DFT results

r2SCAN+U gives trigonal Cu2FeAlO4 (space group P-3m1, trigonal) (at 600 K) a phonon frequency below which 50% of the heat is carried for a grain size of 100 nm of 141 cm^-1 and a phonon frequency below which 90% of the heat is carried for a grain size of 100 nm of 383 cm^-1.
r²SCAN predicts that trigonal BaSiTeO6 (space group P312, trigonal) (at 600 K) has a phonon frequency below which 50% of the heat is carried for a grain size of 100 nm of 93 cm^-1 and a phonon frequency below which 90% of the heat is carried for a grain size of 100 nm of 308 cm^-1.
r²SCAN predicts that K2SrP4O12 (space group I-4) (at 300 K) has a phonon frequency below which 50% of the heat is carried for a grain size of 100 nm of 50 cm^-1 and a phonon frequency below which 90% of the heat is carried for a grain size of 100 nm of 297 cm^-1.